Simulation summary

We ran HSE06 on LiMgCrO4 (space group Cmcm) and found that its max. abs. magnetic moment per Cr atom (within atomic spheres) is 0.79 μ_B.

We ran HSE06 on CsLaMnCl6 (space group P312) and found that its max. abs. magnetic moment per Mn atom (within atomic spheres) is 4.51 μ_B.